Calculated properties

Q: What does r2SCAN+rVV10 with independent particles and HSE06's gap give for InAlTe2IBr (P3m1)?
A: The spread of the onset of absorption between polarisations is 0.90 eV, the electronic permittivity by independent particles is 5.69, the limiting solar efficiency of a film 500 nm thick is 12.2 % and the absorption coefficient at 589 nm is 0.00 per μm.

Task: estimate the r2SCAN+U with independent particles and r2SCAN+U's gap result for Sr2La2TaNbV2O12 (Pc) (gap: own, wavelength: 589, thickness: 30).
Answer: spread of the onset of absorption between polarisations 0.05 eV, absorption coefficient at 589 nm 12.77 per μm, limiting solar efficiency of a film 30 nm thick 13.5 % and electronic permittivity by independent particles 6.66

Task: estimate the r2SCAN+rVV10 with independent particles and HSE06's gap result for Zn4Sn2SeS3Cl8 (Pm).
Answer: spread of the onset of absorption between polarisations 0.90 eV, electronic permittivity by independent particles 4.43, limiting solar efficiency of a film 500 nm thick 7.0 % and absorption coefficient at 589 nm 0.00 per μm